Task: estimate the r2SCAN+U result for Ba₃AcMn₂O₈ in Amm2.
Answer: cell volume per atom 14.8 Å^3/atom